DFT results

According to r2SCAN+rVV10, Al2HgAg2 in I4/mmm, no. 139 has a cell volume V (Z = 2) of 174.6 Å³. At the DFT (r2SCAN) level, CuLiPd2Sr4As4 in Imm2, no. 44 shows a cell volume V (24 atoms) of 561.9 Å³ and a volume per atom of 23.41 Å³. At the DFT (r2SCAN) level, Pd3Co3Fe in Imm2, no. 44 (remark: doubtful: it relaxed to a cell whose proportions differ from the given one's by over 8%) shows a unit cell volume (Z = 2) of 183.2 Å³. According to DFT (r2SCAN), Ca2Cs2PAs in Pmma, no. 51 has a cell volume of 433.7 Å³ and a number of atoms in the cell of 12. At the hybrid DFT (HSE06) level, Zn4Cu6VTa in I4/mmm, no. 139 shows a volume of the conventional unit cell of 318.2 Å³ and a number of atoms in the cell of 24. At the HISS level, BaCdZn2 in R3m shows a unit cell volume (hexagonal axes) of 333.6 Å³, a number of formula units Z of 3 and a volume per atom of 27.80 Å³. At the DFT (PBEsol) level, Zr5Nb in C2/m shows a conventional cell volume (Z = 2) of 254.4 Å³. At the DFT (PBEsol) level, Nb4Zr in C2/m, no. 12 shows a cell volume (Z = 2) of 182.8 Å³.